Calculated properties

We ran PET-OMAD-S (machine-learned potential) on tetragonal Mg2AuAg (P4/mmm) and found that its cell volume V is 69.62 Å³, its number of atoms in the cell is 4 and its volume per atom is 17.40 Å³.

We ran rVV10 on VOCl (Pmmn) and found that its cell volume V (6 atoms) is 98.64 Å³ and its volume per atom is 16.44 Å³.

When TlPO2F2 (I41) is calculated with r2SCAN meta-GGA, the cell volume V is 415.2 Å³ and the number of atoms in the cell is 24.

We ran r2SCAN meta-GGA on Ni4GeSi (P4mm) and found that its cell volume V (6 atoms) is 70.04 Å³.

When orthorhombic AgCNS is calculated with PET-MAD-S 1.6 (machine-learned potential), the cell volume V is 323.5 Å³, the number of formula units Z is 4 and the volume per atom is 20.22 Å³.

We ran DFT (PBEsol) on orthorhombic CsRbPdBr5F (Imm2) and found that its cell volume V is 550.7 Å³, its number of atoms in the cell is 18 and its volume per atom is 30.60 Å³.

We ran PET-OMAD-S (machine-learned potential) on tetragonal ScPt2Au (P4/mmm) and found that its cell volume V is 63.96 Å³ and its number of formula units Z is 1.

We ran PET-MAD-S 1.6 (machine-learned potential) on trigonal Ta5W4 (P-3m1) and found that its cell volume V is 152.8 Å³, its number of formula units Z is 1 and its volume per atom is 16.98 Å³.

When AlB2-type TaB2 (P6/mmm) is calculated with DFT (PBE), the cell volume V (3 atoms) is 27.41 Å³.

We ran MACE-MPA-0 (machine-learned potential) on rhombohedral NaBiO3 (R3c) and found that its cell volume V (hexagonal axes, Z = 6) is 414.4 Å³.

We ran r2SCAN meta-GGA on tetragonal Ti5Si4 (P41212) and found that its cell volume V (Z = 4) is 543.2 Å³ and its volume per atom is 15.09 Å³.

We ran r2SCAN meta-GGA on tetragonal ZrSiS (P4/nmm) and found that its cell volume V is 102.6 Å³ and its number of atoms in the cell is 6.